Calculated properties

With GGA-PBEsol, we obtain for ScLiZnAl (F-43m) an elastic stiffness constant C44 of 67.31 GPa, an intraband plasma frequency ωp (isotropic average) of 4.563 eV, a mean ρ0 × λ over crystal directions of 13.31 10⁻¹⁶ Ω m², a Poisson's ratio νH in the Hill approximation of 0.224, an isotropic aggregate VP of 6.064 km s⁻¹ and a polycrystalline transverse sound velocity of 3.619 km s⁻¹.
Calculations on ordered InP0.5Sb0.5 (I-42d) with MACE-MPA-0 (machine-learned potential) yield an elastic stiffness constant C44 of 27.62 GPa, a maximum phonon frequency at Γ (simulation cell) of 298.5 cm⁻¹, a Poisson's ratio νH in the Hill approximation of 0.324, an estimated Vickers hardness (empirical correlation) of 2.927 GPa, an isotropic aggregate VP of 3.800 km s⁻¹ and a polycrystalline transverse sound velocity of 1.938 km s⁻¹.
With MACE-MPA-0 (machine-learned potential), we obtain for Mg2La2Sb2N (I4/mmm) an elastic stiffness constant C44 of 32.13 GPa, a Poisson's ratio νH in the Hill approximation of 0.249, an isotropic aggregate VP of 4.452 km s⁻¹, a polycrystalline transverse sound velocity of 2.574 km s⁻¹ and a Debye temperature derived from elastic moduli of 292.9 K.
With GFN1-xTB (tight binding), we obtain for In2Ga3AlP6 (P3m1) an elastic stiffness constant C44 of 26.32 GPa, a Poisson's ratio νH in the Hill approximation of 0.302, an estimated Vickers hardness (empirical correlation) of 4.896 GPa, an isotropic aggregate VP of 5.425 km s⁻¹, a polycrystalline transverse sound velocity of 2.891 km s⁻¹ and a Debye temperature derived from elastic moduli of 336.9 K.